{"compound": "BeMoN2", "space_group": "R3m, rhombohedral", "method": "AFQMC on cohesion (against r2SCAN)", "correction by AFQMC to the cohesive energy [eV per atom]": 0.19}